[r2SCAN] monoclinic Cd2ZnMgTe4 (Cm), under biaxial strain of +1.5% in the (010) plane: lowest zone-centre optic mode frequency (negative when imaginary) = 32.83 cm^-1, direction-averaged optical dielectric constant = 6.886, zero-frequency electronic refractive index (directional average) = 2.624